We ran r2SCAN+rVV10 on α-CaF2 (110) covered by rhombohedral zinc hexafluorostannate (01-12) and found that its work of separation per unit area is 0.266 J m⁻², its minimum atom–atom distance between film and substrate is 2.34 angstrom and its interface dipole potential step ΔV is -0.195 eV.
When K2Zn2Be2Si3O11 (Imma) (evaluated at temperature T = 600 K) is calculated with r2SCAN meta-GGA, the 50% thermal conductivity accumulation frequency is 54 1/cm and the 90% thermal conductivity accumulation frequency is 394 1/cm.